First-principles data

crystal & symmetry & method & diffusion Monte Carlo cohesive energy [eV atom⁻¹] \\
\hline
Ba$_6$SrI$_{14}$ & R-3, No. 148 & diffusion Monte Carlo on cohesion (with LDA's fixed nodes) & 3.65 \\